First-principles data

DFT (r2SCAN) gives layered lithium niobite a cell volume V of 76.16 Å³, a number of atoms in the cell of 8 and a volume per atom of 9.520 Å³.
revPBE+D3 gives LaAgSb₂ [P4/nmm] a cell volume V of 200.6 Å³ and a number of atoms in the cell of 8.
SevenNet-0 (machine-learned potential) gives L10 NiPt a cell volume V (2 atoms) of 26.77 Å³.
DFT (r2SCAN) predicts that RbCu₃O₂ [P3̄m1] has a cell volume V of 116.6 Å³ and a number of formula units Z of 1.
DFT-PBEsol gives KScHf₂O₆ [P4/mmm] a cell volume V of 130.3 Å³ and a number of atoms in the cell of 10.
DFT (r2SCAN) gives MgZnSiO₄ [Imma] a cell volume V (28 atoms) of 266.0 Å³.
r²SCAN+rVV10 gives C₅H₁₃N₃O₅ [P2₁] a cell volume V of 423.8 Å³ and a number of atoms in the cell of 52.
DFT-PBEsol gives elemental silicon-XII a cell volume V (hexagonal axes, 24 atoms) of 425.7 Å³ and a volume per atom of 17.74 Å³.
DFT (LDA) predicts that ordered Al₂BiAs₀.₅Sb₀.₅ [P4̄2m] has a cell volume V (8 atoms) of 223.8 Å³.
PET-OMAD-S (machine-learned potential) gives CdHgZn2S4 [C2] a cell volume V of 350.1 Å³, a number of formula units Z of 2 and a volume per atom of 21.88 Å³.
PBE+D3(BJ) predicts that Ti3SnS8 [P-3m1] has a cell volume V of 231.4 Å³ and a number of atoms in the cell of 12.
DFT (r2SCAN) gives Pb4S2TeSe [Fmm2] a cell volume V of 967.1 Å³, a number of formula units Z of 4 and a volume per atom of 30.22 Å³.
r²SCAN+rVV10 predicts that TaReO6 [Cm] has a cell volume V (16 atoms) of 216.8 Å³ and a volume per atom of 13.55 Å³.
DFT (r2SCAN) gives K₂TlFeO₄ [I4̄] (remark: not the ground state) a cell volume V of 275.7 Å³, a number of atoms in the cell of 16 and a volume per atom of 17.23 Å³.
hybrid DFT (HSE06) gives SrCaTi2SnO8 [Cm] a cell volume V (Z = 2) of 347.4 Å³.
SevenNet-l3i5 (machine-learned potential) predicts that ScYSe₃ [P2₁/m] has a cell volume V of 272.8 Å³ and a number of atoms in the cell of 10.
hybrid DFT (HSE06) gives ilmenite-type LN [R3̄] a cell volume V (hexagonal axes) of 333.6 Å³ and a number of formula units Z of 6.
PET-OMat-S (machine-learned potential) predicts that ordered Hf₀.₅Zr₀.₅Ta₀.₅Nb₀.₅O₄ [Cmm2] has a cell volume V (24 atoms) of 303.0 Å³ and a volume per atom of 12.63 Å³.
DFT (LDA) gives Sr2ZnTe2F2 [P-4m2] a cell volume V of 155.1 Å³ and a number of formula units Z of 1.
DFT-PBE gives WMo [Cmmm] a cell volume V of 63.85 Å³ and a number of formula units Z of 2.
r²SCAN+rVV10 predicts that HgCdTeSe [R3m] has a cell volume V (hexagonal axes) of 378.8 Å³ and a number of atoms in the cell of 12.
PBE+U gives K₃V₈O₁₇ [Cm] a cell volume V (56 atoms) of 733.0 Å³.
HSE06+D3 predicts that NaYHgS₃ [Cmcm] has a cell volume V of 535.7 Å³ and a number of atoms in the cell of 24.
DFT-PBEsol predicts that Mg4ZnS4Te [I-4] has a cell volume V of 471.4 Å³ and a number of formula units Z of 2.